Simulation summary

Ru$_{3}$Ti (space group P6$_{3}$/mmc)
functional: r2SCAN meta-GGA
lowest optical phonon at the zone centre (negative if imaginary): 88.14 cm⁻¹